Compound, Symmetry, System, Functional, Result
monoclinic Hf1 N6 Zr5, "C2/m, monoclinic", (10-1) surface, DFT-r2SCAN, work function 2.15 eV
hexagonal molybdenum phosphide (MoP), "P-6m2, hexagonal", -, DFT-r2SCAN, thermal expansion at 300 K (a) 5.5 ppm/K; thermal expansion at 300 K (b) 5.5 ppm/K; thermal expansion at 300 K (c) 5.5 ppm/K
orthorhombic Ba3 Cd1 Ga1, "Cmcm, orthorhombic", -, r²SCAN+rVV10, density 4.89 g/cm³; energy above competing phases 28 meV/atom; cohesive energy 2.53 eV/atom; states at Fermi level 0.63 per eV per atom
orthorhombic B4 Ni1 Rh4 Y2, "Fmmm, orthorhombic", -, DFT-r2SCAN, "electrons per atom (filled shells, Y 4d) 1.9; band centre from the Fermi level (filled shells, Y 4d) -3.25 eV; electrons per atom (filled shells, Ni 3d) 8.7; band centre from the Fermi level (filled shells, Ni 3d) -2.82 eV; electrons per atom (filled shells, Rh 4d) 8.1; band centre from the Fermi level (filled shells, Rh 4d) -3.85 eV"